First-principles data

- tetragonal BaSr₃Sb₂O [#107]: r2SCAN+rVV10 max. phonon frequency 377 1/cm, highest LO phonon frequency at Γ 320 1/cm, centroid of the phonon DOS 129 1/cm, Debye characteristic temperature from the first moment of the phonon spectrum 247 K, max. phononic bandgap width 8 1/cm, E_ZPE 24.0 meV/atom
- monoclinic CuCo(PO₄)₂ [#11]: r2SCAN+U (remark: may be too low, without LO-TO splitting) max. phonon frequency 1185 1/cm
- cubic HfSb [#198]: r²SCAN max. phonon frequency 194 1/cm, centroid of the phonon DOS 126 1/cm, Debye characteristic temperature from the first moment of the phonon spectrum 243 K, max. phononic bandgap width 0 1/cm, E_ZPE 23.5 meV/atom, specific isochoric heat capacity c_v at T = 298 K 0.161 J g⁻¹ K⁻¹
- orthorhombic Ba₄Hf₃TiO₁₂ [#38]: r²SCAN max. phonon frequency 818 1/cm, centroid of the phonon DOS 290 1/cm, Debye characteristic temperature from the first moment of the phonon spectrum 557 K, max. phononic bandgap width 65 1/cm, E_ZPE 54.0 meV/atom, specific isochoric heat capacity c_v at T = 298 K 0.311 J g⁻¹ K⁻¹
- orthorhombic Ca₂PN₃ [#64]: r²SCAN max. phonon frequency 1111 1/cm, highest LO phonon frequency at Γ 1111 1/cm, centroid of the phonon DOS 439 1/cm, Debye characteristic temperature from the first moment of the phonon spectrum 843 K, max. phononic bandgap width 170 1/cm, E_ZPE 81.7 meV/atom
- MgCd4O5 [I4/m]: r²SCAN max. phonon frequency 520 1/cm, highest LO phonon frequency at Γ 520 1/cm, centroid of the phonon DOS 251 1/cm, Debye characteristic temperature from the first moment of the phonon spectrum 482 K, max. phononic bandgap width 19 1/cm, E_ZPE 46.7 meV/atom
- orthorhombic PO₂F [#19]: r2SCAN+rVV10 max. phonon frequency 1428 1/cm, highest LO phonon frequency at Γ 1428 1/cm, centroid of the phonon DOS 522 1/cm, Debye characteristic temperature from the first moment of the phonon spectrum 1001 K, max. phononic bandgap width 193 1/cm, E_ZPE 97.0 meV/atom